Simulation summary

DFT-r2SCAN run on Na8 O18 Si6 Sn1 (R-3m) finished: formation energy = -2.60 eV/atom
r2SCAN+U run on Li1 Mo1 O7 P2 (P21) (remark: the magnetic order is undecided) finished: net magnetic moment = 0.27 μB/atom
DFT-r2SCAN run on intermetallic Ba2Rh2Cu (Immm) finished: states at the Fermi level = 0.70 per eV per atom
DFT-r2SCAN run on YB12 (Fm-3m), (110) surface, ending in half a plane of YB2 over 5 B finished: tensile surface stress averaged over directions = 3.2 N/m